Computed values

Formula  Symmetry  System  Theory  Result
ScHfTi2Sb2 (scandium hafnium titanium antimonide)  I4mm, tetragonal  Mo atom occupying a Ti lattice site (Mo_{Ti}), 1-in-10 replacement  r2SCAN meta-GGA  substitution energy 0.5 eV
Ti3AlN (titanium aluminum nitride)  Cmcm, orthorhombic  neutral vacancy on the N sublattice (V_{N}), nitrogen chemical potential at its upper limit  r2SCAN meta-GGA  E_form 4.9 eV